DFT results

According to r2SCAN meta-GGA, the 99Ru Mössbauer spectrum of Mg3NiRu2Sn3 (P-62m) has a δ(Ru) relative to metallic Ru of -0.65 mm/s, a Ru quadrupole coupling constant of 0.45 mm/s, an EFG Vzz (Ru) of 5.77 ×10²¹ V/m² and an asymmetry parameter of the electric field gradient at Ru of 0.00.